Computed values

compound & symmetry & functional & bulk modulus [GPa] & experimental value \\
\hline
In4SbP3 & P-4m2 & r2SCAN+rVV10 & 63 & - \\
Th$_4$N$_5$H & P2/m, monoclinic & DFT-r2SCAN & 120 & - \\
LaYPt2 & Amm2 & DFT-r2SCAN & 99 & - \\
W$_3$MoTe$_6$Se$_2$ & P$\bar{6}$m2, hexagonal & r2SCAN+rVV10 & 43 & - \\
MgNiF4 & Cmmm & r2SCAN+U & 114 & - \\
rutile-type ZnF$_2$ & - & LAK & 120 & bulk modulus = 105.2 GPa (adiabatic) \\
NiB & Pnma & DFT-PBEsol & 280 & - \\
Sr$_4$CdO$_5$ & I4/mmm, tetragonal & DFT-PBEsol & 97 & - \\
La$_2$MnSnSe$_5$ & Cmc2$_1$, orthorhombic & r2SCAN+rVV10 & 58 & - \\
Ta$_4$V$_2$MnFe & P4/mmm, tetragonal & SevenNet-0 (machine-learned potential) & 224 & - \\
ordered Hf$_{0.75}$Ti$_{0.25}$N & R$\bar{3}$m, rhombohedral & DFT-PBEsol & 282 & - \\
TaNi5 & F-43m & DFT-r2SCAN & 244 & - \\
Ca2Cu4SnAs3 & P-4m2 & DFT-r2SCAN & 83 & - \\
2H delafossite AgAlO$_2$ & - & DFT-r2SCAN & 175 & - \\
Ga$_3$VO$_7$ & R3m, rhombohedral & DFT-r2SCAN & 153 & - \\
AgCuIn$_2$Sn$_2$S$_8$ & Imm2, orthorhombic & DFT-r2SCAN & 74 & - \\
Zr$_4$PtGa$_3$ & Imm2, orthorhombic & DFT-r2SCAN & 134 & - \\
As$_2$S$_3$ & Pnma, orthorhombic & r2SCAN+rVV10 & 27 & As2S3 (amorphous): bulk modulus = 13 GPa \\
AgSbS & C2/m & DFT-PBEsol & 40 & - \\
Pt$_7$Al & Fm$\bar{3}$m, cubic & DFT-r2SCAN & 258 & - \\
Zr$_8$Pd$_3$Ag & P4/mmm, tetragonal & DFT-r2SCAN & 124 & - \\
Ba$_2$Sn & Fm$\bar{3}$m, cubic & DFT-r2SCAN & 21 & - \\
Ba$_4$SrInGa$_5$ & P$\bar{6}$m2, hexagonal & DFT-r2SCAN & 27 & - \\
PdAg & Pmmn, orthorhombic & DFT-PBEsol & 158 & - \\